Computed values

| formula | method | remark | calculated Eg including tail states [eV] |
|---|---|---|---|
| glassy AlSiMgYOx (Al:Si:Mg:Y = 40.5:36.5:15:8) | r2SCAN | a learned potential made the glass | 4.36 |
| glassy Si-Al-O-N (cation ratio Si:Al = 57:43, N/(N+O) = 0.33) | HSE06 | a learned potential made the glass | 4.298 |